| Crystal | Method | Specific interfacial energy [J/m^2] |
|---|---|---|
| IrSi deposited on AlGaN₂(0001) | r2SCAN | 1.56 |
| Nb₃Sn deposited on AlGaN₂(0001) | r2SCAN | 0.72 |
| W deposited on F-terminated diamond(111) | r2SCAN | -1.91 |
| La deposited on ZnS(001) | r2SCAN | -4.99 |
| NiSb on c-BN(110) | r2SCAN | 3.61 |